Calculated properties

HfTiPt6 in P4/mmm | DFT-r2SCAN | reflectance (450 nm): 60 % | reflectance (550 nm): 61 % | reflectance (633 nm): 59 % | reflectance (650 nm): 59 %